Compound  Space group  Functional  Remark  Formation energy [eV per atom]
AlIn4F7  I-4  optB86b-vdW  -  -2.33
TiTaGe2  P4/mmm  DFT (LDA)  doubtful: it includes the strain energy of another functional's geometry  -0.28
Tb2NH3  Pn-3m  DFT (PBE)  -  -0.79
Zr4MoCoSi2  I4/mcm  DFT (r2SCAN)  -  -0.56
Rb2TaO4H  P1  DFT (r2SCAN)  -  -2.30
MoCsO2F3  Imma  DFT (r2SCAN)  -  -2.71
Mo4Fe2Cs12O21  P1  r²SCAN+U  -  -1.99
Pb2Pd3S2  Cmcm  DFT (r2SCAN)  -  -0.48
LiNiVO4 (lithium nickel vanadate)  Cmcm  r²SCAN+U  -  -2.12
Sr2CmTaO6  R3  DFT (r2SCAN)  -  -3.33
Rb2NaBiCl6  R-3  r²SCAN+rVV10  -  -1.88
Pd4BiSb12  P21  DFT (r2SCAN)  -  -0.20
CsYBeSe3  Cmcm  r²SCAN+rVV10  -  -1.66
ZnPdLa  Pnma  DFT (r2SCAN)  -  -0.72
IrSeI  C2/m  rev-vdW-DF2  -  -0.14
rock-salt LuSe  Fm-3m  DFT (PBEsol)  -  -1.62